Calculated properties

Task: estimate the r2SCAN meta-GGA result for diffusion of the Ni(Zn)-V(Zn) complex in zinc-blende SeZn (F-43m, No. 216) (doubly negative, unpaired electrons: 2).
Answer: migration energy (E_m) for three-dimensional transport 1.18 eV and highest transition-state energy among solute hops 0.90 eV

Task: estimate the r2SCAN+rVV10 result for monoclinic BrCl2F3Rb6 (C2/m, No. 12).
Answer: convex hull distance ΔE_hull 44 meV/atom, crystal binding energy relative to isolated atoms 3.48 eV/atom and ρ 3.52 g/cc

Task: estimate the HSE06 hybrid DFT result for hexagonal IrNi2Sc3Sn3 (P-62m, No. 189).
Answer: calculated band gap 0.00 eV

Task: estimate the r2SCAN+rVV10 result for tetragonal BiInRb2Te4 (I-42m, No. 121).
Answer: m_e* 0.44 m₀

Task: estimate the r2SCAN meta-GGA result for Ga3Sn (Cmcm).
Answer: interband contribution to ε_2 at 3 eV 7.9 and interband contribution to ε_2 at 5 eV 1.7

Q: What does r2SCAN meta-GGA give for quartz-type AsGaO4?
A: The Pugh's ratio B/G is 1.64, the P-wave velocity V_P is 4.03 km/s, the transverse acoustic velocity is 2.34 km/s, the mean sound velocity v_m is 2.59 km/s, the T_D is 322 K and the glass limit of κ_lat is 0.84 W/m-K.

Q: What does GGA-PBEsol give for tetragonal As2CuGa3Te2 (P-4m2, No. 115)?
A: The lowest optical phonon frequency at Γ (imaginary shown as negative) is 47.76 cm⁻¹, the Tr(κ_L)/3 at room temperature is 13.26 W/m-K, the κ_L perpendicular to c at room temperature is 14.68 W/m-K, the lattice thermal conductivity parallel to c (300 K) is 10.41 W/m-K and the lattice thermal conductivity (κ_xx + κ_yy + κ_zz)/3 at room temperature with one isotope per element is 13.58 W/m-K.

Task: estimate the r2SCAN+U result for monoclinic NiO8P2Sb (P21/m, No. 11).
Answer: E_form -1.97 eV/atom

Task: estimate the HSE06 hybrid DFT result for a V(Na) center in rhombohedral LuNaS2 (R-3m, No. 166) (remark: further charges may be stable).
Answer: (+1/-1) CTL above the VBM 0.27 eV and (+1/-1) CTL below the CBM 3.01 eV

Task: estimate the r2SCAN+U result for tetragonal GeO4U (I41/amd, No. 141).
Answer: E_form -2.80 eV/atom

Q: What does r2SCAN+U+rVV10 give for rhombohedral Cu3F12NpTl2 (R-3m, No. 166)?
A: The V_zz(Tl) is 0.84 ×10²¹ V/m², the thallium electric field gradient (EFG) asymmetry parameter is 0.72, the V_zz(Cu) is -24.4 ×10²¹ V/m², the copper electric field gradient (EFG) asymmetry parameter is 0.20, the modulus of the copper nuclear quadrupole coupling e²Qq/h is 130 MHz and the highest Cu NQR frequency is 65.3 MHz.

Q: What does r2SCAN+rVV10 give for monoclinic AuMo6Te6 (C2/m, No. 12)?
A: The N(E_F) with SOC is 0.33 per eV per atom.